r2SCAN+rVV10 run on AgGaGeSe₄ (No. 82), evaluated at temperature T = 300 K finished: 50% thermal conductivity accumulation frequency = 27 1/cm, 90% thermal conductivity accumulation frequency = 61 1/cm
r2SCAN run on Mg5ZrPd4 (P4/mmm) finished: stiffness coefficient c11 = 106 GPa, stiffness coefficient c12 = 83.8 GPa, stiffness coefficient c13 = 83.2 GPa, stiffness coefficient c33 = 107 GPa, stiffness coefficient c44 = 62.9 GPa, stiffness coefficient c66 = 45.9 GPa
r2SCAN+rVV10 run on Al₂Se₄Te (No. 87) finished: aluminum phonon band centre = 303 1/cm, tellurium phonon band centre = 93 1/cm, selenium phonon band centre = 145 1/cm
r2SCAN+rVV10 with HSE06 band edges run on Mg2In2Se5 (P-3m1), Pr on In's site (remark: 4f levels left out) finished: ε(+1/0) − Ev = 0.09 eV, Ec − ε(+1/0) = 1.36 eV
HSE06 run on I₄SSb₄Se₃ (No. 6) finished: theoretical band-gap energy = 2.0 eV
r2SCAN+rVV10 run on C₆H₄Cl₂N₂NiS (No. 51) finished: hull distance = 249 meV per atom, E_coh = 4.91 eV/atom, theoretical density = 2.28 g cm⁻³
r2SCAN run on CuInSeS (I212121) finished: modulus of elasticity in shear = 25 GPa, elastic modulus = 67 GPa
r2SCAN with HSE06 band edges run on zincblende beryllium sulfide, point defect F_S (remark: further charges may be stable) finished: number of unpaired electrons per defect of charge +1 = 0.00, number of unpaired electrons per defect of charge 0 = 1
RPBE run on Mg4Rh7P6 (Im-3m), (111) surface finished: O adsorption energy (RPBE) = 0.16 eV, energy of adsorption of CO (GGA-RPBE) = -1.07 eV, RPBE adsorption energy difference ΔE_O − ΔE_CO = 1.23 eV
r2SCAN+rVV10 and r2SCAN run on AsCaLaS (No. 160) finished: maximum TSM electromechanical coupling k² = 0.1 %, largest thin-film piezoelectric coefficient e31,f = 0.16 C/m2, maximum energy harvesting figure of merit = 0.16 GPa
r2SCAN+rVV10 run on chalcostibite-type copper antimony diselenide, evaluated at temperature T = 300 K finished: median heat-carrier speed in the most thermally conductive direction = 1.4 km/s, median heat-carrier lifetime in the most thermally conductive direction = 18 ps
r2SCAN run on C₂FLuNa₂O₆ (No. 15) finished: conduction-band density-of-states effective mass = 5.0 m₀, conduction band effective density of states Nc at 300 K = 2.8e+20 per cm³, energy difference between the first and second conduction bands = 0.01 eV, hole density-of-states effective mass = 22 m₀, effective valence band density of states (300 K) = 2.6e+21 per cm³, energy separation ΔE to the next valence band = 0.00 eV
mTASK run on ordered Ba₀.₂₅Ca₀.₇₅Te (No. 221) finished: mh* (harmonic average over directions) = 0.424 m₀
PET-OMat-S (machine-learned potential) run on intermetallic Mg₃Sc₂Ru (No. 123) finished: average volume per atom = 21 Å³ per atom
r2SCAN+U run on copper manganese vanadium oxide CuMnV₄O₁₂ (No. 5) finished: effective valence band density of states (300 K) = 1e+21 per cm³, E(VB) − E(VB−1) in the spin channel of the valence-band maximum = 0.44 eV, depth of the opposite-spin valence-band top below the VBM = 1.36 eV
HSE06 run on P4Se3 (R-3m) (remark: doubtful: it includes the strain energy of another functional's geometry) finished: heat of formation = 0.2 eV/atom
r2SCAN+U run on iron vanadium oxide FeV₂O₆ (No. 12) finished: heat of formation = -2.2 eV/atom; vs expt.: FeV2O6 (phase not stated): formation enthalpy = -1899 kJ/mol (298 K)
B3LYP run on orthorhombic BeSiN2 (Pna21) finished: heat of formation = -1.3 eV/atom
r2SCAN with spin–orbit coupling run on cesium palladium hydride Cs₂PdH₆ (No. 225) finished: SOC-corrected r2SCAN band gap = 3.74 eV
r2SCAN run on GeHfTe (No. 129) finished: Tc assuming an effective Coulomb repulsion μ* of 0.10 = 0.00 K, Tc assuming an effective Coulomb repulsion μ* of 0.16 = 0.00 K
r2SCAN run on TaNbFe2Sb2 (Pm) finished: Ta 5d orbital occupancy per atom = 4.0, occupied Ta 5d band center relative to the valence band maximum = -2.25 eV, Nb 4d orbital occupancy per atom = 4.3, occupied Nb 4d band center relative to the valence band maximum = -2.19 eV, Fe 3d orbital occupancy per atom = 7.1, occupied Fe 3d band center relative to the valence band maximum = -1.35 eV
r2SCAN run on intermetallic FeNiPt₆ (No. 123) finished: electric field gradient (EFG) Vzz at iron nuclei = -0.42 ×10²¹ V/m², electric field gradient asymmetry η at the iron nucleus = 0.00, electric field gradient (EFG) Vzz at nickel nuclei = -9.58 ×10²¹ V/m², electric field gradient asymmetry η at the nickel nucleus = 0.00, absolute value of the nuclear quadrupole coupling constant of nickel = 37.5 MHz, frequency of the uppermost Ni NQR line = 18.8 MHz
LDA run on intermetallic W₂Co₃Cu₂Ni (No. 5) finished: near-Fermi-level density of states (DOS, window half-width ≈ 0.4 eV) = 0.618 states/eV per atom
r2SCAN+U+rVV10 run on nickel rhenium fluoride NiReF₆ (No. 2) finished: hull distance = 200 meV per atom, theoretical density = 5.63 g cm⁻³, spin-orbit-corrected formation energy per atom = -2.094 eV/atom
r2SCAN run on PtAg2Au5 (Pbam) finished: plasma frequency = 6.57 eV, vF,rms = 10.1 ×10⁵ m/s, product of resistivity and mean free path = 12.4 ×10⁻¹⁶ Ω m², lowest free-carrier plasma energy = 6.42 eV, max. plasma freq. = 6.65 eV, resistivity × MFP along the best axis = 11.7 ×10⁻¹⁶ Ω m²
r2SCAN with spin–orbit coupling run on intermetallic Ni₂Pd₆Au (No. 12) finished: spin magnetization = 0.32 T
r2SCAN+rVV10 run on Cs2Sn(NH2)6 (P-3) finished: cesium phonon band centre = 61 1/cm, tin phonon band centre = 160 1/cm, nitrogen phonon band centre = 467 1/cm, hydrogen phonon band centre = 1621 1/cm
r2SCAN+U run on Cu8MnAl15O32 (C2/m) (remark: the magnetic order is undecided) finished: magnetization M = 0.1 μB per atom
r2SCAN+rVV10 run on potassium platinum telluride KPt₂Te₃ (No. 166) finished: ⟨V_Bader⟩(K) = 22.2 Å^3, ⟨V_Bader⟩(Pt) = 24.4 Å^3, ⟨V_Bader⟩(Te) = 35.0 Å^3
r2SCAN with HSE06 band edges run on magnesium zinc oxide Mg₅ZnO₆ (No. 12), point defect V_Zn, under the most favorable growth conditions for the defect (remark: further charges may be stable) finished: formation energy E_f of the defect with charge +2 for a Fermi level at the top of the valence band = 4.68 eV, formation energy E_f of the defect with charge -1 for a Fermi level at the top of the valence band = 4.64 eV, formation energy E_f of the defect with charge -2 for a Fermi level at the top of the valence band = 6.12 eV
r2SCAN+rVV10 shifted to the HSE06 gap run on PaSnCl6 (R-3) finished: refractive index at 589 nm (E ⊥ c) = 1.92, refractive index at 589 nm for light polarized along c = 1.93
r2SCAN run on scandium palladium germanide Sc₃Pd₂Ge₄ (No. 12) finished: modulus of elasticity in shear = 50.8 GPa, elastic modulus = 132 GPa, Poisson's ratio (μ) = 0.30, theoretical density = 6.58 g cm⁻³, bulk modulus under hydrostatic loading = 109 GPa, universal anisotropy index (5G_V/GR + KV/KR − 6) = 0.96